Q: What does r2SCAN with HSE06's shift give for H₀.₃₇C₀.₃₅B₀.₂₈ glass (2.288 g/cc) (remark: a learned potential made the glass; this method failed a lab check: refractive index)?
A: The refractive index (633 nm) is 2.731.

Task: estimate the r²SCAN result for Au₃Ca₂Sb (Pmm2).
Answer: elastic constant C11 61.0 GPa, elastic constant C12 37.8 GPa, elastic constant C13 38.2 GPa, elastic constant C22 139 GPa, elastic constant C23 79.3 GPa and elastic constant C33 122 GPa

Q: What does GGA-PBEsol give for C₂GaInMn₆ (Fm3̄m) (uniaxial strain ∥ [001]: +2%, transverse dimensions constant)?
A: The total magnetic moment per atom is 0.83 Bohr magnetons per atom.

Task: estimate the r2SCAN+rVV10 result for a (001)-oriented B-type O₃Y₂ surface (film 14.0 angstroms in thickness).
Answer: specific surface energy 2.67 J/m²
Experimentally, O3Y2 (monoclinic, C2/m) has a mean surface energy of 2.78 J/m² (surface enthalpy).

Task: estimate the r²SCAN result for Li at the Be position complexed with a vacant O site in wurtzite BeO.
Answer: (+/0) charge transition level above the VBM 3.71 eV and (0/−) charge transition level above the VBM 4.23 eV

Task: estimate the r²SCAN result for NbNi₂P₂ (P3̄m1).
Answer: Bader volume averaged over Nb sites 13.2 Å³, Bader volume averaged over Ni sites 11.1 Å³ and Bader volume averaged over P sites 15.9 Å³

Q: What does r2SCAN+rVV10 give for Te₂V (P6̄m2)?
A: The free-carrier plasma frequency is 0.85 eV, the root-mean-square Fermi velocity is 1.89 ×10⁵ m/s, the ρ_0λ product is 139 ×10⁻¹⁶ Ω m², the min. plasma freq. is 0.73 eV, the maximum plasma energy ħω_p is 1.05 eV and the ρλ product along the best axis is 119 ×10⁻¹⁶ Ω m².

Task: estimate the r2SCAN+SOC result for a neutral vacant Sr site in Ba₈IrSr₆ (R3̄) (30 atoms per supercell).
Answer: D(E) averaged from about 0.4 eV below to about 0.4 eV above E_F 1.251 states/eV per atom